{"compound": "Y2IrAu3Al4", "space_group": "P-4m2", "method": "r²SCAN", "Y 4d PDOS at EF (states/eV/Y atom)": 0.78, "Ir 5d PDOS at EF (states/eV/Ir atom)": 0.83, "Au 5d PDOS at EF (states/eV/Au atom)": 0.13, "Al 3p PDOS at EF (states/eV/Al atom)": 0.34}